DFT results

Q: What does PET-OMat-S (machine-learned potential) give for ordered Hf0.5Zr0.5Se2 [P-4m2]?
A: The cell volume V is 146.2 Å³ and the number of atoms in the cell is 6.

Task: estimate the DFT (PBE) result for Ac2O2Se [P-3m1].
Answer: volume of the conventional unit cell 116.4 Å³ and number of atoms in the cell 5

Q: What does r²SCAN+rVV10 give for AuCeKS3 [Cmcm]?
A: The unit-cell volume is 588.7 Å³, the number of formula units Z is 4 and the volume per atom is 24.53 Å³.

Q: What does PET-OMat-S (machine-learned potential) give for InTi4C2P [P-6m2]?
A: The unit cell volume is 111.4 Å³, the number of atoms in the cell is 8 and the volume per atom is 13.92 Å³.

Task: estimate the r²SCAN+rVV10 result for PtHfSb [F-43m].
Answer: volume of the conventional unit cell 259.2 Å³, number of atoms in the cell 12 and volume per atom 21.60 Å³

Task: estimate the SevenNet-0 (machine-learned potential) result for CsO3Br [R3m].
Answer: unit cell volume (hexagonal axes) 325.7 Å³ and number of atoms in the cell 15

Task: estimate the PET-OMat-S (machine-learned potential) result for W2SiGe3 [Cm].
Answer: unit cell volume 226.7 Å³ and number of formula units Z 2

Q: What does PET-OMat-S (machine-learned potential) give for TaNbNi8Al2 [P-4m2]?
A: The volume of the conventional unit cell is 149.1 Å³, the number of formula units Z is 1 and the volume per atom is 12.43 Å³.

Task: estimate the r2SCAN meta-GGA result for Pd2LaCaAs2 [P-3m1].
Answer: unit cell volume 131.3 Å³, number of formula units Z 1 and volume per atom 21.88 Å³

Task: estimate the r2SCAN meta-GGA result for In9Ni4Mg11 [Cmmm].
Answer: volume of the conventional unit cell 961.0 Å³ and number of formula units Z 2

Task: estimate the r2SCAN meta-GGA result for Al5Zn4Ti3 [Pmmm].
Answer: unit cell volume (12 atoms) 179.3 Å³

Q: What does r2SCAN meta-GGA give for lithium tetrafluoroborate (LiBF4) [I41/a]?
A: The unit cell volume is 257.8 Å³ and the number of formula units Z is 4.

Q: What does rev-vdW-DF2 give for Cr2SbBr2I [Pmm2]?
A: The volume of the conventional unit cell (Z = 1) is 159.3 Å³.

Q: What does r²SCAN+D3(BJ) give for InTl3H4S4 [P1]?
A: The cell volume (Z = 1) is 279.3 Å³ and the volume per atom is 23.27 Å³.

Task: estimate the GFN1-xTB (tight binding) result for Al3Ga2InP6 [Cm].
Answer: unit-cell volume 537.5 Å³ and number of formula units Z 2

Task: estimate the r²SCAN+rVV10 result for CaTlBr2Cl [Amm2].
Answer: volume of the conventional unit cell (Z = 2) 340.5 Å³ and volume per atom 34.05 Å³

Q: What does OFR2 give for AlPt [R-3m]?
A: The volume of the conventional unit cell (hexagonal axes, Z = 3) is 87.98 Å³ and the volume per atom is 14.66 Å³.

Q: What does r²SCAN+U give for BaDy2MnO5 [Pnma]?
A: The cell volume V (36 atoms) is 508.0 Å³.

Task: estimate the rev-vdW-DF2 result for tetragonal BaTiO3 [P4mm].
Answer: cell volume 64.60 Å³ and number of formula units Z 1

Q: What does AM05 give for rutile titanium dioxide [P42/mnm]?
A: The unit cell volume is 62.26 Å³, the number of atoms in the cell is 6 and the volume per atom is 10.38 Å³.

Task: estimate the r2SCAN meta-GGA result for Hf4CN2 [Cmme].
Answer: unit-cell volume 377.1 Å³, number of atoms in the cell 28 and volume per atom 13.47 Å³

Q: What does DFT (PBEsol) give for AlCu3Ti2 [P63/mmc]?
A: The unit cell volume is 163.8 Å³, the number of formula units Z is 2 and the volume per atom is 13.65 Å³.

Q: What does r²SCAN+U give for Sn2CrSr3O9 [C2/m]?
A: The volume of the conventional unit cell is 378.9 Å³, the number of atoms in the cell is 30 and the volume per atom is 12.63 Å³.

Task: estimate the DFT (PBE) result for Mn8SmDyC2 [P6/mmm].
Answer: unit-cell volume 157.9 Å³ and number of formula units Z 1

Task: estimate the WC result for B2 MgLi.
Answer: volume of the conventional unit cell 40.25 Å³, number of formula units Z 1 and volume per atom 20.13 Å³

Q: What does r2SCAN meta-GGA give for TaHfC2 [Cm]?
A: The cell volume (24 atoms) is 281.1 Å³ and the volume per atom is 11.71 Å³.

Task: estimate the EAM (force field) result for Cu7Ni [Fm-3m].
Answer: unit-cell volume (32 atoms) 374.9 Å³

Q: What does PET-OMat-S (machine-learned potential) give for Sc3GaN [Pm-3m]?
A: The unit cell volume is 84.70 Å³, the number of formula units Z is 1 and the volume per atom is 16.94 Å³.

Task: estimate the SevenNet-0 (machine-learned potential) result for Mo [Im-3m].
Answer: cell volume (2 atoms) 31.77 Å³

Task: estimate the PET-OMAD-S (machine-learned potential) result for Cd2SeTe [P3m1].
Answer: cell volume 124.6 Å³ and number of formula units Z 1

Q: What does r2SCAN meta-GGA give for Al2YbGe2 [P-3m1]?
A: The unit cell volume is 104.0 Å³ and the number of atoms in the cell is 5.

Q: What does r2SCAN meta-GGA give for Ag2NaF3 [Pmmn]?
A: The unit cell volume is 164.2 Å³ and the number of atoms in the cell is 12.